According to r2SCAN, a neutral O vacancy in delafossite AgAlO2 (R-3m) (O-rich) has an energy of formation of 5.01 eV.

At the PBEsol level, BiO₆Sr₃ (R-3, rhombohedral) (-0.5% uniaxial strain parallel to [0001]) shows a V/N of 16.3 Å^3/atom.

At the r2SCAN level, AgBO₁₄S₄ (P2₁/c, monoclinic) shows a ΔHf of -1.33 eV/atom.

According to G0W0 with the Bethe-Salpeter equation (from r²SCAN), GeNaO₅Sb (C2/c, monoclinic) has a calculated optical band gap (G0W0-BSE) of 4.53 eV, a lowest zero-momentum exciton energy EX (G0W0/BSE) of 4.53 eV and a calculated excitonic binding energy entering the optical bandgap of 0.47 eV.

According to r2SCAN, AgInLaMg (F-43m, cubic) has an imaginary part of the dielectric constant due to interband transitions at 3 eV of 11 and an imaginary part of the dielectric constant due to interband transitions at 5 eV of 5.9.

According to r2SCAN, IrRh₃Y₄ (P4/mmm, tetragonal) has a V/N of 19.9 Å^3/atom.

At the r²SCAN+rVV10 level, CdK₂Sb₂Sr (Pmc2₁, orthorhombic) shows a shear modulus μ of 16 GPa and a modulus of elasticity in tension of 41 GPa.

According to r2SCAN, Ba3InTe2O9 (P-3m1) has an unscreened free-electron (Drude) plasma energy of 2.58 eV, an unscreened plasma energy (minimum over polarisation directions) of 2.52 eV, an energy of the lowest-lying plasmon of 0.97 eV, an interband threshold energy Eib of 1.21 eV, a width of the transparency window above the plasmon of 0.24 eV and a fraction of incident sunlight absorbed by an opaque specimen of 78 %.

According to r²SCAN+rVV10, BiNaS₃Sn (P2₁/m, monoclinic) has a Bi quadrupolar coupling magnitude of 42.2 MHz, a highest nuclear quadrupole resonance frequency of bismuth of 7.02 MHz, an EFG tensor eigenvalue Vzz for Sn of -14.9 ×10²¹ V/m² and an EFG asymmetry (Sn) of 0.39.

At the r²SCAN+rVV10 level, melt-quenched amorphous silicon lanthanum strontium oxide (La/(Si+La+Sr) = 0.35, Sr/(Si+La+Sr) = 0.09) (remark: a learned potential made the glass) shows a density of 4.27 g/cm³.

According to r2SCAN, CrVW₆ (Cmmm, orthorhombic) has an unscreened free-electron (Drude) plasma energy of 6.39 eV, an unscreened plasma energy (minimum over polarisation directions) of 6.19 eV, a fraction of incident sunlight absorbed by an opaque specimen of 37 %, a VLT (10 nm film) of 17 %, a width of the energy range where the principal components of Re ε differ in sign of 0.00 eV and an average interband contribution to Im(ε) in the 800–2500 nm range of 37.

According to r²SCAN+rVV10 with HSE06 band edges, a Ni substitutional on Zn in ordered ZnTe₀.₅Se₀.₅ (I-42d, tetragonal) has an ε(+/0) − Ev of 0.13 eV, an Ec − ε(+/0) of 2.15 eV, an ε(0/-) − Ev of 1.42 eV and an Ec − ε(0/-) of 0.86 eV.